r2SCAN+U run on CaSiF6 (space group R-3) finished: volume of the unit cell (hexagonal axes, Z = 3) = 324.5 Å³, volume per atom = 13.52 Å³
DFT-r2SCAN run on Mo2WB2 (space group P4/mbm) finished: volume of the unit cell = 114.1 Å³, number of atoms in the cell = 10
r2SCAN+rVV10 run on AcLaCl6 (space group P21/m) finished: volume of the unit cell (Z = 2) = 439.4 Å³, volume per atom = 27.46 Å³
SevenNet-0 (machine-learned potential) run on AlScB2N4 (space group Pm) finished: volume of the unit cell (8 atoms) = 68.52 Å³
SevenNet-0 (machine-learned potential) run on wurtzite GaP (space group P63mc) finished: volume of the unit cell = 83.49 Å³, number of atoms in the cell = 4
rev-vdW-DF2 run on olivine-type Cd2GeO4 (space group Pnma) finished: volume of the unit cell = 390.6 Å³, number of atoms in the cell = 28
DFT-HSE06 run on ZnHg4Se5 (space group I-4) finished: volume of the unit cell = 560.5 Å³, number of formula units Z = 2, volume per atom = 28.03 Å³
DFT (LDA) run on PbMg4Si (space group P4/mmm) finished: volume of the unit cell = 137.0 Å³, number of formula units Z = 1
DFT-r2SCAN run on Zr4ScAs5 (space group Immm) finished: volume of the unit cell = 406.8 Å³, number of atoms in the cell = 20
r2SCAN+D3(BJ)-ATM run on Rb4AuHCl2 (space group P2/m) finished: volume of the unit cell (8 atoms) = 283.0 Å³, volume per atom = 35.38 Å³
DFT-PBE run on WMo (space group Cmmm) finished: volume of the unit cell = 63.87 Å³, number of formula units Z = 2
r2SCAN+SOC run on TiZrGe (space group I4/mmm) finished: volume of the unit cell = 217.1 Å³, number of atoms in the cell = 12
DFT-PBEsol run on ScInN2 (space group P3m1) finished: volume of the unit cell = 59.13 Å³, number of formula units Z = 1, volume per atom = 14.78 Å³
PET-OMat-S (machine-learned potential) run on CaYZn2Ga4 (space group Amm2) finished: volume of the unit cell = 311.3 Å³, number of atoms in the cell = 16
SCAN run on ZnErCsSe3 (space group Cmcm) finished: volume of the unit cell (Z = 4) = 712.6 Å³
DFT-r2SCAN run on Ge7C (space group Amm2) finished: volume of the unit cell = 337.0 Å³, number of atoms in the cell = 16
DFT-r2SCAN run on Ca4BaGe3 (space group P4/mmm) finished: volume of the unit cell = 245.8 Å³, number of formula units Z = 1, volume per atom = 30.73 Å³
PBEsol+D3(BJ) run on BiAg2SbF8 (space group I4/mmm) finished: volume of the unit cell (Z = 2) = 345.3 Å³
PET-MAD-S 1.6 (machine-learned potential) run on gamma-CuI finished: volume of the unit cell = 217.2 Å³, number of atoms in the cell = 8, volume per atom = 27.15 Å³
DFT-r2SCAN run on Hg4CdMg2Te7 (space group R3m) finished: volume of the unit cell (hexagonal axes) = 1469 Å³, number of atoms in the cell = 42, volume per atom = 34.99 Å³
PBE0 run on ZnBa2Te2F2 (space group P-4m2) finished: volume of the unit cell = 188.7 Å³, number of atoms in the cell = 7, volume per atom = 26.96 Å³
PET-OMAD-S (machine-learned potential) run on Cs2AgAlI6 (space group P4/mmm) finished: volume of the unit cell = 379.6 Å³, number of formula units Z = 1
PBE+D3(BJ) run on AlB3N3Sb (space group Pmm2) finished: volume of the unit cell = 144.5 Å³, number of formula units Z = 1
PBE+D3(BJ) run on Fe4STe3 (space group I4mm) finished: volume of the unit cell = 308.7 Å³, number of formula units Z = 2, volume per atom = 19.29 Å³
DFT-r2SCAN run on Pt5Si2 (space group I4/m) finished: volume of the unit cell (28 atoms) = 441.0 Å³
DFT-PBEsol run on Nb2NaKS6 (space group Pmm2) finished: volume of the unit cell = 225.7 Å³, number of formula units Z = 1
PET-OMAD-S (machine-learned potential) run on AlScN2 (space group Pmmm) finished: volume of the unit cell = 117.3 Å³, number of formula units Z = 3
DFT-PBEsol run on Sn5Ge2Si3 (space group Imm2) finished: volume of the unit cell = 548.5 Å³, number of formula units Z = 2, volume per atom = 27.42 Å³
DFT-r2SCAN run on In3Sr (space group Pm-3m) finished: volume of the unit cell (4 atoms) = 112.2 Å³, volume per atom = 28.05 Å³
PET-OMat-S (machine-learned potential) run on Cd3MgTe4 (space group Pm-3m) finished: volume of the unit cell = 227.2 Å³, number of formula units Z = 1
DFT-r2SCAN run on CuCa2P (space group Amm2) finished: volume of the unit cell (8 atoms) = 178.4 Å³
DFT-r2SCAN run on NbRuPdCu (space group Pmmm) finished: volume of the unit cell (Z = 1) = 57.18 Å³